{"formula": "MgScGaO₄", "sg": "Imma, no. 74", "case": "oxygen vacancy (V_O), Wyckoff position 8h (0, 0.01, 0.25)", "xc": "r2SCAN with HSE06 band edges", "remark": "further charges may be stable", "(+2/+1) double donor level above the valence band [eV]": 2.89, "(+2/+1) double donor level below the conduction band [eV]": 1.89, "(+1/0) donor level above the valence band [eV]": 2.95, "donor ionization energy (+1/0) [eV]": 1.83}